compound, symmetry, functional, result
Ba2ZnNiO5, "Amm2, orthorhombic", r²SCAN, cell volume V 527.0 Å³; number of atoms in the cell 36; volume per atom 14.64 Å³
BaSn2P2, "R-3m, rhombohedral", r2SCAN+rVV10, cell volume V (hexagonal axes) 410.4 Å³; number of formula units Z 3; volume per atom 27.36 Å³
FeB-type TiSi, Pnma, BEEF-vdW, cell volume V (8 atoms) 118.6 Å³; volume per atom 14.83 Å³
Li2PdGa, F-43m, DFT-LDA, cell volume V (16 atoms) 210.2 Å³; volume per atom 13.14 Å³
RbBaNiO3, P21/m, HSE, cell volume V (Z = 2) 226.1 Å³
LaYO3, "P3m1, trigonal", PET-MAD-S 1.6 (machine-learned potential), cell volume V 74.92 Å³; number of formula units Z 1
CdSn3O4, "P4mm, tetragonal", rev-vdW-DF2, cell volume V 144.2 Å³; number of atoms in the cell 8; volume per atom 18.03 Å³
bridgmanite (MgSiO3), Pnma, DFT-LDA, cell volume V (Z = 4) 159.4 Å³